First-principles data

Formula; Symmetry; Functional; Result
MgPt7Bi2P2; I4/mmm, No. 139; r²SCAN; "Vzz(Mg) 0.00 ×10²¹ V/m²; Vzz(Bi) -16.8 ×10²¹ V/m²; Bi quadrupolar asymmetry parameter ηQ 0.00; Bi NQCC (absolute value) 171 MHz; highest zero-field quadrupole resonance frequency of the Bi nuclei 28.6 MHz; Vzz(P) -2.02 ×10²¹ V/m²"
Ca2Ir4CuGe3; P-4m2, No. 115; r²SCAN; "Vzz(Ca) 0.88 ×10²¹ V/m²; Ca quadrupolar asymmetry parameter ηQ 0.38; Ca NQCC (absolute value) 0.871 MHz; highest zero-field quadrupole resonance frequency of the Ca nuclei 0.184 MHz; Vzz(Cu) -1.85 ×10²¹ V/m²; Cu quadrupolar asymmetry parameter ηQ 0.00"
HgBiAs; P3m1; r2SCAN+rVV10; "Vzz(Bi) -6.63 ×10²¹ V/m²; Bi quadrupolar asymmetry parameter ηQ 0.00; Bi NQCC (absolute value) 67.6 MHz; highest zero-field quadrupole resonance frequency of the Bi nuclei 11.3 MHz; As quadrupolar asymmetry parameter ηQ 0.00"
Li2La2Si3; Cmcm, No. 63; r²SCAN; "Vzz(Li) -0.05 ×10²¹ V/m²; Li quadrupolar asymmetry parameter ηQ 0.25; Li NQCC (absolute value) 0.053 MHz; highest zero-field quadrupole resonance frequency of the Li nuclei 0.027 MHz"
Tl2HCl3; P-1, No. 2; r2SCAN+rVV10; "Vzz(H) 0.99 ×10²¹ V/m²; H quadrupolar asymmetry parameter ηQ 0.03; H NQCC (absolute value) 0.068 MHz; highest zero-field quadrupole resonance frequency of the H nuclei 0.052 MHz"
CaY4Si3O13; P63, No. 173; r²SCAN; "Vzz(Ca) -3.20 ×10²¹ V/m²; Ca quadrupolar asymmetry parameter ηQ 0.00; Ca NQCC (absolute value) 3.16 MHz; highest zero-field quadrupole resonance frequency of the Ca nuclei 0.676 MHz; Vzz(Si) -1.12 ×10²¹ V/m²; Si quadrupolar asymmetry parameter ηQ 0.95"
Y2Ni3PdGa4; P-4m2, No. 115; r²SCAN; "Vzz(Y) 3.84 ×10²¹ V/m²; Y quadrupolar asymmetry parameter ηQ 0.06; Vzz(Pd) 0.33 ×10²¹ V/m²; Pd quadrupolar asymmetry parameter ηQ 0.00; Pd NQCC (absolute value) 5.23 MHz; highest zero-field quadrupole resonance frequency of the Pd nuclei 1.57 MHz"
Ba2Pt4CuZn3; P-4m2, No. 115; r²SCAN; "Vzz(Ba) 2.04 ×10²¹ V/m²; Ba quadrupolar asymmetry parameter ηQ 0.81; Ba NQCC (absolute value) 11.6 MHz; highest zero-field quadrupole resonance frequency of the Ba nuclei 6.43 MHz; Vzz(Cu) -0.35 ×10²¹ V/m²; Cu quadrupolar asymmetry parameter ηQ 0.00"
FeIr5; Cmmm, No. 65; r²SCAN; Vzz(Fe) 0.27 ×10²¹ V/m²
K3ReF8; P63mc, No. 186; r²SCAN; "Vzz(K) -1.09 ×10²¹ V/m²; K quadrupolar asymmetry parameter ηQ 0.16; K NQCC (absolute value) 1.58 MHz; highest zero-field quadrupole resonance frequency of the K nuclei 0.796 MHz; Vzz(Re) 18.7 ×10²¹ V/m²; Re quadrupolar asymmetry parameter ηQ 0.00"
Ca3YS4; Cmmm, No. 65; r²SCAN; Vzz(Y) -0.02 ×10²¹ V/m²
GeIrS3; P21/m, No. 11; r2SCAN+rVV10; "Vzz(Ge) -2.77 ×10²¹ V/m²; Ge quadrupolar asymmetry parameter ηQ 0.77; Ge NQCC (absolute value) 13.1 MHz; highest zero-field quadrupole resonance frequency of the Ge nuclei 2.08 MHz"
Tl2AlPu3O12; C2/m; r2SCAN+U; "Vzz(Tl) -7.97 ×10²¹ V/m²; Tl quadrupolar asymmetry parameter ηQ 0.15; Vzz(Al) 2.14 ×10²¹ V/m²; Al quadrupolar asymmetry parameter ηQ 0.02; Al NQCC (absolute value) 7.58 MHz; highest zero-field quadrupole resonance frequency of the Al nuclei 2.27 MHz"
Ba2MnZrS5; Cmc21, No. 36; r2SCAN+rVV10; "Vzz(Mn) 5.91 ×10²¹ V/m²; Mn quadrupolar asymmetry parameter ηQ 0.39; Mn NQCC (absolute value) 47.2 MHz; highest zero-field quadrupole resonance frequency of the Mn nuclei 13.8 MHz; Vzz(Zr) -8.41 ×10²¹ V/m²; Zr quadrupolar asymmetry parameter ηQ 0.50"
La3Ni2B2N3; I4/mmm, No. 139; r²SCAN; "Vzz(Ni) 5.76 ×10²¹ V/m²; Ni quadrupolar asymmetry parameter ηQ 0.00; Ni NQCC (absolute value) 22.6 MHz; highest zero-field quadrupole resonance frequency of the Ni nuclei 11.3 MHz; Vzz(B) -1.50 ×10²¹ V/m²; B quadrupolar asymmetry parameter ηQ 0.00"
WRhIr2; Ama2; r²SCAN; "Vzz(W) -7.08 ×10²¹ V/m²; W quadrupolar asymmetry parameter ηQ 0.97; Vzz(Rh) -1.45 ×10²¹ V/m²; Rh quadrupolar asymmetry parameter ηQ 0.89"
Ga3O3(AsO4); R3m; r²SCAN; "Vzz(Ga) -4.73 ×10²¹ V/m²; Ga quadrupolar asymmetry parameter ηQ 0.30; Ga NQCC (absolute value) 19.6 MHz; highest zero-field quadrupole resonance frequency of the Ga nuclei 9.93 MHz; Vzz(As) 8.14 ×10²¹ V/m²; As quadrupolar asymmetry parameter ηQ 0.00"
Y12Co6Pb; Im-3, No. 204; r²SCAN; Vzz(Pb) 0.00 ×10²¹ V/m²
MgMn2C; P63/mmc, No. 194; r²SCAN; "Vzz(Mg) -1.28 ×10²¹ V/m²; Mg quadrupolar asymmetry parameter ηQ 0.00; Mg NQCC (absolute value) 6.15 MHz; highest zero-field quadrupole resonance frequency of the Mg nuclei 1.85 MHz; Vzz(Mn) 0.76 ×10²¹ V/m²; Mn quadrupolar asymmetry parameter ηQ 0.00"
La2Co2In; Immm, No. 71; r²SCAN; "Vzz(La) 10.9 ×10²¹ V/m²; La quadrupolar asymmetry parameter ηQ 0.95; La NQCC (absolute value) 54.2 MHz; highest zero-field quadrupole resonance frequency of the La nuclei 10.5 MHz; Vzz(Co) 2.26 ×10²¹ V/m²; Co quadrupolar asymmetry parameter ηQ 0.26"
Na5FeCl8; Cmmm, No. 65; r2SCAN+U+rVV10; "Vzz(Fe) 2.26 ×10²¹ V/m²; Fe quadrupolar asymmetry parameter ηQ 0.02"
TiFe6Al6; Immm, No. 71; r²SCAN; "Vzz(Ti) -2.67 ×10²¹ V/m²; Ti quadrupolar asymmetry parameter ηQ 0.21; Ti NQCC (absolute value) 16.0 MHz; highest zero-field quadrupole resonance frequency of the Ti nuclei 3.40 MHz"
Y2MnGa8; P4/mmm, No. 123; r²SCAN; "Vzz(Y) -1.34 ×10²¹ V/m²; Y quadrupolar asymmetry parameter ηQ 0.00; Vzz(Mn) 1.37 ×10²¹ V/m²; Mn quadrupolar asymmetry parameter ηQ 0.00; Mn NQCC (absolute value) 11.0 MHz; highest zero-field quadrupole resonance frequency of the Mn nuclei 3.29 MHz"
CaAcOsO6; P312, No. 149; r²SCAN; "Vzz(O) 3.69 ×10²¹ V/m²; O quadrupolar asymmetry parameter ηQ 0.16; O NQCC (absolute value) 2.29 MHz; highest zero-field quadrupole resonance frequency of the O nuclei 0.683 MHz"